Compound	Space group	Case	measured	Method	Remark	Result
GaAlSe3	No. 9	-	-	r²SCAN and r²SCAN+rVV10	-	high-frequency dielectric constant ε_∞ 6.29; ionic part of the relative permittivity 3.10; optical refractive index 2.51; n_max − n_min 0.057; R (below E_g) 0.185; high-frequency polarizability α_∞ 18.8 Å³ per formula unit
Ba3Lu4O9	R3	-	-	r²SCAN with HSE06 band edges	-	p-type doping limit above the VBM 0.72 eV
spinel Y2MgS4	Fd-3m	-	Y2MgS4 (monoclinic): band gap 2.38 eV	HSE06	-	theoretical smallest valence-to-conduction band separation at the same k-point 2.78 eV; theoretical energy gap including spin-orbit interaction 2.75 eV
C16H12N8Se2	No. 2	-	-	rVV10	-	ΔH_f 0.1 eV/atom
Ru2TiSi	No. 225	-	-	r2SCAN	-	average self-force constant of Ru 267 N/m; average self-force constant of Ti 231 N/m; average self-force constant of Si 153 N/m
Zn2AlO2N	No. 36	-	-	r2SCAN	-	shear modulus G 66 GPa; E 175 GPa
Ba2RhN2	I4/mmm	-	-	HSE06	-	theoretical energy band gap 0.4 eV
Y2Pt2In	No. 127	-	-	PBEsol+D3(BJ)+SOC	doubtful: it includes the strain energy of another functional's geometry	ΔH_f -1.0 eV/atom
NiSiTe	No. 29	-	-	r²SCAN+SOC	The undoped crystal's own electrons and holes change the coefficient by 10 μV/K or more up to 10²¹ per cm³ at 300 K, up to 10²¹ at 600 K and up to 10²¹ at 900 K, and the second set's often at heavier doping and lower temperature too. Those values hang on the overlap, and on giving electrons and holes the same relaxation time. r2SCAN can close a real gap. HSE06 gives these bands no gap	Seebeck coefficient at zero doping and T = 300 K 40 uV/K; Seebeck coefficient at zero doping and T = 600 K 65 uV/K; Seebeck coefficient at zero doping and T = 900 K 65 uV/K
CsYS2	No. 194	-	-	HSE06	-	theoretical direct band gap 3.783 eV
La6Co2Zn	Immm	-	-	r2SCAN	-	N(E_F) 0.83 per eV per atom
Ba2MnS3(101)	No. 62	outermost layer Ba, subsurface 2 S and BaS	-	r²SCAN+rVV10	-	E_surf 0.7 J/m^2